Simulation summary

crystal & space group & theory & remark & result & expt. \\
\hline
CuAsSe$_4$ & C2/m & PBEsol+DMFT & - & γ$_{el}$ 7.380 mJ/(mol K²) & - \\
amorphous Ge25Sb20Se55 & - & r²SCAN+rVV10 & a learned potential made the glass & vibrational entropy S$_{vib}$ at 300 K 5.08 k_B per atom; ZPE 24.9 meV/atom & - \\
monoclinic ZrO$_2$ & P2$_1$/c & r²SCAN & - & heat capacity at 50 K and constant volume 5.1 J/(mol K); heat capacity at 100 K and constant volume 19.2 J/(mol K); heat capacity at 200 K and constant volume 43.5 J/(mol K); heat capacity at 298 K and constant volume 56.4 J/(mol K); heat capacity at 600 K and constant volume 69.0 J/(mol K); heat capacity at 1000 K and constant volume 72.6 J/(mol K) & heat capacity 56.1 J/(mol K) (baddeleyite, 298 K) \\
Ni$_5$Ta$_2$ & Ibam & r²SCAN & - & ΔE$_{hull}$ 85 meV/atom; atomisation energy per atom 5.85 eV/atom; density of states at the Fermi level 0.95 per eV per atom; bare linear specific-heat coefficient γ$_b$ 15.61 mJ/(mol K²); D$_{calc}$ 12.49 g/cm^3; spin-orbit-corrected formation energy per atom -0.254 eV/atom & - \\
Pt$_2$Rh$_3$Fe$_2$ & Cmmm & r²SCAN & - & ΔE$_{hull}$ 113 meV/atom; atomisation energy per atom 5.41 eV/atom; density of states at the Fermi level 0.92 per eV per atom; bare linear specific-heat coefficient γ$_b$ 15.26 mJ/(mol K²); D$_{calc}$ 13.67 g/cm^3; spin-orbit-corrected formation energy per atom -0.109 eV/atom & - \\
Sr2Ge & Fm-3m & PET-OMAD-S (machine-learned potential) & - & α$_V$/3 (300 K) 19.38 ppm/°C; Grüneisen constant γ at 300 K 1.360; C$_P$(T = 300 K) 75.15 J/(mol K); entropy at 298.15 K 138.51 J/(mol K) & - \\
PtRhTa & Imm2 & PBEsol+DMFT & - & γ$_{el}$ 4.722 mJ/(mol K²) & - \\
Zn$_3$La$_2$P$_4$ & Pmn2$_1$ & PET-MAD, harmonic, at constant volume, on a structure that the potential relaxed and DFT didn't & - & harmonic heat capacity at 298 K by a learned potential 208.8 J/(mol K) & - \\